N4ScY2Zr [P2/m] | DFT (r2SCAN) | colour CIELAB (L*): 38 | colour CIELAB (a*): -9 | colour CIELAB (b*): -26 | colour CIELAB (C*): 27